DFT results

* Laves phase CsBi2 (Fd-3m, No. 227): RPBE unit cell volume (Z = 8) 1005 Å³
* Ca2CdI6 (C2/m): PET-MAD-S 1.6+D3(BJ) (machine-learned potential) unit cell volume 692.8 Å³, number of atoms in the cell 18, volume per atom 38.49 Å³